Simulation summary

AlOCl/PtSe2 bilayer
functional: r2SCAN+rVV10 with HSE06 band edges
electron barrier from the lower sheet into the upper: 2.71 eV

WSSe/MoSSe bilayer
functional: r2SCAN+rVV10 with HSE06 band edges
electron barrier from the lower sheet into the upper: 0.321 eV

PtSSe/Mo0.5W0.5Se2 bilayer
functional: r2SCAN+rVV10 with HSE06 band edges
electron barrier from the lower sheet into the upper: -0.186 eV

PtTeSe on WTeSe
functional: r2SCAN+rVV10 with HSE06 band edges
electron barrier from the lower sheet into the upper: -0.539 eV